Simulation summary

According to EAM (force field), orthorhombic intermetallic WAu5 (Cmmm) (remark: doubtful: it relaxed to a cell whose proportions differ from the given one's by over 8%) has a minimum optical phonon frequency ω_min at the Γ point (imaginary modes negative) of 67.68 cm^-1. According to r2SCAN+rVV10, cubic Sr4P2Se (Fd-3m) (evaluated at temperature T = 600 K) has a 50% quantile of the κ_L-weighted phonon frequency distribution for a 100 nm grain size of 47 cm^-1 and a 90% quantile of the κ_L-weighted phonon frequency distribution for a 100 nm grain size of 111 cm^-1. According to r2SCAN meta-GGA, tetragonal intermetallic NbVMn2 (P4/mmm) has a V/N of 12.9 Å³/atom. At the r2SCAN with HSE06 band edges level, a nitrogen-for-oxygen substitution in tetragonal ordered Ba0.8Sr0.2O (I4/m) (Wyckoff site 2b, x = 0, y = 0, z = 0.5, growth conditions minimizing the defect formation energy) shows an energy of formation for net charge 0 with the electron chemical potential at the VBM of 1.14 eV and an energy of formation for net charge -1 with the electron chemical potential at the VBM of 3.40 eV. At the HSE06 hybrid DFT level, tetragonal In3ClF2 (P4/nmm) shows a HSE06 hole DOS mass of 3.55 m_0, a hole Fermi surface complexity factor (HSE06) of 1.3, a minimum effective mass of holes over all directions at the HSE06 level of 2.54 m_0, a largest eigenvalue of the HSE06 hole effective mass tensor of 4.20 m_0, a minimum same-k energy spacing between the topmost valence band and the next near the valence band maximum in HSE06 of 0.74 eV and an assured hole Fermi surface complexity factor (HSE06) of 1.3. At the r2SCAN+D3(BJ) level, MgAl2Se4 (I-42m) (+1.5% biaxial strain in the (001) plane) shows a V/N of 25.1 Å³/atom. At the r2SCAN+rVV10 level, monoclinic intermetallic Ba2PtIn (Cm) shows a bare conduction-electron plasma energy E_p of 2.79 eV, a smallest eigenvalue of the unscreened plasma frequency tensor of 2.41 eV, an energy of the lowest plasmon mode of 6.86 eV, a localised surface plasmon Q factor (−ε_1/ε_2) for 633 nm light of 0.58, a fraction of incident sunlight absorbed by an opaque specimen of 46 % and a visible transmittance T_vis at a film thickness of 10 nm of 52 %. At the r2SCAN + SOC level, monoclinic ordered ZrTe0.5S1.5 (C2/m) (remark: The undoped crystal's own electrons and holes change the coefficient by 10 μV/K or more up to 10¹⁹ per cm³ at 300 K, up to 10²⁰ at 600 K and up to 10²⁰ at 900 K, and the second set's often at heavier doping and lower temperature too. Those values hang on the gap, and on giving electrons and holes the same relaxation time. r2SCAN usually makes a gap too narrow. HSE06 gives these bands a gap of 0.39 eV) shows an undoped Seebeck coefficient at 300 K of 130 μV K⁻¹, an undoped Seebeck coefficient at 600 K of 84 μV K⁻¹ and an undoped Seebeck coefficient at 900 K of 60 μV K⁻¹. According to r2SCAN+rVV10 shifted to the HSE06 gap, Rb4YbI6 (R-3c) has a threshold energy for direct absorption of 1 per micrometer of 3.65 eV, a calculated absorption onset relative to the band gap of 0.51 eV, a threshold energy for direct absorption of 10 per micrometer of 7.15 eV, an optical absorption coefficient for vertical transitions at a wavelength of 589 nm of 0.00 per μm and a limiting efficiency of a 0.5-micrometre-thick solar cell based on the direct absorption spectrum of 1.2 %. At the r2SCAN meta-GGA level, BaY2F8 (C2/m) shows an electron occupation of the 5p subshell per barium atom of 5.9, a band center ε_5p − E_VBM of occupied Ba states of -8.45 eV, an electron occupation of the 4d subshell per yttrium atom of 0.9, a band center ε_4d − E_VBM of occupied Y states of -2.26 eV, an electron occupation of the 2p subshell per fluorine atom of 5.6 and a band center ε_2p − E_VBM of occupied F states of -1.41 eV. According to r2SCAN meta-GGA, orthorhombic calcium manganese nitride (Ca7MnN6) (Pbcn) has an electric field gradient V_zz at Mn of -2.04 ×10²¹ V/m², an asymmetry parameter of the electric field gradient at Mn of 0.13, a size of the Mn NMR quadrupolar coupling C_Q of 16.3 MHz and a maximum manganese nuclear quadrupole resonance (NQR) frequency of 4.87 MHz. At the HSE06 hybrid DFT level, a hydrogen-for-nitrogen substitution in amorphous SiN1.333 (remark: this method failed its lab check in oxides; a learned potential made the glass) shows a standard deviation of the (+2/+1) charge transition level above the VBM across sites of 0.45 eV, a standard deviation of the (+1/0) charge transition level above the VBM across sites of 0.51 eV and a standard deviation of the (+2/0) charge transition level above the VBM across sites of 0.44 eV.